DFT results

AgCuCdSiS4 [I-4] by r²SCAN -> bulk modulus 73 GPa